{"compound": "Fe₃Ni₁₃", "space_group": "P6̄m2", "method": "r2SCAN", "saturation magnetization [T]": 1.24, "spin polarization of the density of states at the Fermi level [%]": -64}
{"compound": "Rh₃Pd₂B₂", "space_group": "C2/m", "method": "r2SCAN", "saturation magnetization [T]": 0.061, "spin polarization of the density of states at the Fermi level [%]": -10}
{"compound": "Pu₂Br₅", "space_group": "P2₁/m", "method": "r2SCAN+rVV10", "saturation magnetization [T]": 0.59, "spin polarization of the density of states at the Fermi level [%]": 100}
{"compound": "CoV₃Sb₂(PO₄)₆", "space_group": "P1", "method": "r2SCAN+U", "saturation magnetization [T]": 0.20}
{"compound": "Ba₂YReO₆", "space_group": "Fm3̄m", "method": "r2SCAN", "saturation magnetization [T]": 0.16, "spin polarization of the density of states at the Fermi level [%]": 100}
{"compound": "CrNi₁₂Sb₃", "space_group": "P4/mmm", "method": "r2SCAN", "saturation magnetization [T]": 0.23, "spin polarization of the density of states at the Fermi level [%]": 40}
{"compound": "TlMgUBr₆", "space_group": "P3̄1c", "method": "r2SCAN+U", "saturation magnetization [T]": 0.11}
{"compound": "La₂Co₁₂As₇", "space_group": "P6̄", "method": "r2SCAN", "saturation magnetization [T]": 0.44, "spin polarization of the density of states at the Fermi level [%]": 10}
{"compound": "Ti₃FeRu₄", "space_group": "P4/mmm", "method": "r2SCAN", "saturation magnetization [T]": 0.45, "spin polarization of the density of states at the Fermi level [%]": 28}
{"compound": "CuPt₂F₁₂", "space_group": "P1̄", "method": "r2SCAN+rVV10", "saturation magnetization [T]": 0.20, "spin polarization of the density of states at the Fermi level [%]": -100}
{"compound": "Fe₇Ge₃", "space_group": "C2/m", "method": "r2SCAN", "saturation magnetization [T]": 1.71, "spin polarization of the density of states at the Fermi level [%]": -29}
{"compound": "Ag₂Ni₂F₇", "space_group": "Fd3̄m", "method": "r2SCAN+U", "saturation magnetization [T]": 0.26, "spin polarization of the density of states at the Fermi level [%]": -99}
{"compound": "FePd₄", "space_group": "I4/m", "method": "r2SCAN", "saturation magnetization [T]": 0.74, "spin polarization of the density of states at the Fermi level [%]": -75}
{"compound": "La₃CuGe₂", "space_group": "Pnma", "method": "r2SCAN", "saturation magnetization [T]": 0.14, "spin polarization of the density of states at the Fermi level [%]": 62}
{"compound": "Fe₄Zn", "space_group": "I4/m", "method": "r2SCAN", "saturation magnetization [T]": 2.04, "spin polarization of the density of states at the Fermi level [%]": -48}
{"compound": "Fe(AsF₃)₂(AsF₆)₂", "space_group": "P2₁/c", "method": "r2SCAN+U+rVV10", "saturation magnetization [T]": 0.15}
{"compound": "Fe₅Ge₂", "space_group": "C2/m", "method": "r2SCAN", "saturation magnetization [T]": 1.75, "spin polarization of the density of states at the Fermi level [%]": -39}
{"compound": "La₂In₂Sn", "space_group": "Cmcm", "method": "r2SCAN", "saturation magnetization [T]": 0.031, "spin polarization of the density of states at the Fermi level [%]": 11}
{"compound": "Sc₅Sb₂", "space_group": "Cmcm", "method": "r2SCAN", "saturation magnetization [T]": 0.030, "spin polarization of the density of states at the Fermi level [%]": 13}
{"compound": "triiron aluminide", "space_group": "P6₃/mmc", "method": "r2SCAN", "saturation magnetization [T]": 1.74, "spin polarization of the density of states at the Fermi level [%]": -23, "observed": "Fe3Al (Fm-3m): saturation magnetisation = 1.1 T (293 K)"}
{"compound": "BaFe₃As₃", "space_group": "P2₁/m", "method": "r2SCAN", "saturation magnetization [T]": 0.62, "spin polarization of the density of states at the Fermi level [%]": 4}
{"compound": "TaFe₄Al", "space_group": "F4̄3m", "method": "r2SCAN", "saturation magnetization [T]": 1.16, "spin polarization of the density of states at the Fermi level [%]": 19}
{"compound": "Mn₅Co₆As", "space_group": "Immm", "method": "r2SCAN", "saturation magnetization [T]": 1.85, "spin polarization of the density of states at the Fermi level [%]": 100}
{"compound": "β-BaV₂(P₂O₇)₂", "method": "r2SCAN+U", "saturation magnetization [T]": 0.16}
{"compound": "CrIr8", "space_group": "I4/mmm", "method": "r2SCAN", "saturation magnetization [T]": 0.043, "spin polarization of the density of states at the Fermi level [%]": 15}
{"compound": "K4V(CN)6", "space_group": "P21/c", "method": "r2SCAN", "saturation magnetization [T]": 0.053}
{"compound": "In₂CrBr₄", "space_group": "I4/mmm", "method": "r2SCAN+U+rVV10", "saturation magnetization [T]": 0.21, "spin polarization of the density of states at the Fermi level [%]": 100}
{"compound": "K₄Cr₂O₇", "space_group": "C2", "method": "r2SCAN+U", "saturation magnetization [T]": 0.11}
{"compound": "Tl₃UCl₆", "space_group": "P2₁/c", "method": "r2SCAN+U", "saturation magnetization [T]": 0.10}
{"compound": "Sc₆GaSn₂", "space_group": "P6̄2m", "method": "r2SCAN", "saturation magnetization [T]": 0.29, "spin polarization of the density of states at the Fermi level [%]": 87}
{"compound": "RbLiPuBr₅", "space_group": "C2/c", "method": "r2SCAN+U", "saturation magnetization [T]": 0.20}
{"compound": "Na₃Rh₂VS₆", "space_group": "C2/m", "method": "r2SCAN", "saturation magnetization [T]": 0.11}